Calculated properties

When Ir2Cu4Al (C2/m) is calculated with GGA-PBEsol, the unit cell volume is 177.1 Å³, the number of atoms in the cell is 14 and the volume per atom is 12.65 Å³.
When Tc5FeRh2 (Amm2) is calculated with r²SCAN, the conventional cell volume (16 atoms) is 219.8 Å³.
When GeSi6C (Cm) is calculated with PET-OMat-S (machine-learned potential), the unit cell volume is 284.4 Å³ and the number of atoms in the cell is 16.
We ran r2SCAN+rVV10 on Eu2O2(SO4) (C2/c) and found that its unit cell volume is 441.7 Å³ and its number of formula units Z is 4.
When GdTiO3 (Pnma) is calculated with GGA-PBE, the cell volume is 238.2 Å³ and the number of formula units Z is 4.
We ran GGA-PBEsol on Mo4Cu3O12 (Im-3) and found that its conventional cell volume (38 atoms) is 407.0 Å³ and its volume per atom is 10.71 Å³.
We ran GGA-PBEsol on LaAlSi (P-6m2) and found that its cell volume V (3 atoms) is 66.78 Å³.
We ran mBEEF on Mg3Au3Ge (R-3m) and found that its volume of the unit cell (hexagonal axes, Z = 3) is 394.9 Å³.